DFT results

Within r2SCAN shifted to the HSE06 gap, SrAgO2 in C2/m, no. 12 is found to have a calculated onset above band gap of 0.10 eV, an onset of direct absorption at 10 per μm of 1.70 eV and an efficiency of an ideal solar cell 0.5 μm thick by direct absorption of 27.6 %.

UHBr2 in P63/mmc was studied in r2SCAN+rVV10 shifted to the HSE06 gap, where its calculated onset above band gap equals 0.06 eV, its onset of direct absorption at 10 per μm equals 2.84 eV, its direct absorption at 589 nm equals 0.00 per μm and its efficiency of an ideal solar cell 0.5 μm thick by direct absorption equals 17.1 %.

PuBr3Cl in Imma, no. 74 was studied in r2SCAN+rVV10 shifted to the HSE06 gap, where its calculated onset above band gap equals 0.15 eV, its onset of direct absorption at 10 per μm equals 2.48 eV, its direct absorption at 589 nm equals 4.5 per μm and its efficiency of an ideal solar cell 0.5 μm thick by direct absorption equals 23.2 %.

Within r2SCAN+rVV10 shifted to the HSE06 gap, SmErIn2Se4 in P2/m, no. 10 (remark: 4f levels left out) is found to have a calculated onset above band gap of 1.13 eV, an onset of direct absorption at 10 per μm of 2.85 eV, a direct absorption at 589 nm of 0.99 per μm and an efficiency of an ideal solar cell 0.5 μm thick by direct absorption of 8.9 %.

LiMn2TiO6 in P1 was studied in r2SCAN+U shifted to the HSE06 gap, where its calculated onset above band gap equals 0.41 eV, its onset of direct absorption at 10 per μm equals 2.51 eV, its direct absorption at 589 nm equals 3.1 per μm and its efficiency of an ideal solar cell 0.5 μm thick by direct absorption equals 17.9 %.

Within r2SCAN+U+rVV10 shifted to the HSE06 gap, KMoCl6 in Cm, no. 8 is found to have a calculated onset above band gap of 0.31 eV, an onset of direct absorption at 10 per μm of 2.08 eV, a direct absorption at 589 nm of 11 per μm and an efficiency of an ideal solar cell 0.5 μm thick by direct absorption of 21.9 %.

Within r2SCAN+U shifted to the HSE06 gap, CaLaFeWO6 in P1, no. 1 is found to have a calculated onset above band gap of 0.71 eV, an onset of direct absorption at 10 per μm of 3.36 eV, a direct absorption at 589 nm of 0.91 per μm and an efficiency of an ideal solar cell 0.5 μm thick by direct absorption of 18.9 %.

BaTc2F11 in I4/mcm, no. 140 was studied in r2SCAN shifted to the HSE06 gap, where its calculated onset above band gap equals 0.01 eV, its onset of direct absorption at 10 per μm equals 0.68 eV and its direct absorption at 589 nm equals 0.00 per μm.